Calculated properties

| Formula | Symmetry | Case | Functional | Remark | Result |
|---|---|---|---|---|---|
| orthorhombic CuPt<sub>2</sub>RhO<sub>6</sub> | Cmmm | - | DFT-HSE06 | - | maximum absolute site-projected moment within Rh spheres 0.75 μB; maximum absolute site-projected moment within Cu spheres 0.74 μB; maximum absolute site-projected moment within O spheres 0.12 μB |
| cubic Fr<sub>2</sub>LiBiBr<sub>6</sub> | Fm-3m | - | r²SCAN+rVV10 | - | enthalpy of formation -1.54 eV atom⁻¹ |
| tetragonal ordered In<sub>0.5</sub>Ga<sub>0.25</sub>Al<sub>0.25</sub>As | I-42m | substitutional silicon impurity at the gallium site (Si<sub>Ga</sub>), on 1 of 5 sublattice sites | DFT-HSE06 | doubtful: it includes the strain energy of another functional's geometry | ΔE<sub>sub</sub> 1.64 eV |
| Ca4Ga2Al | R-3m | (10-11) surface, 13.1 Å film | DFT-PBEsol | - | surface formation energy 0.88 J/m2 |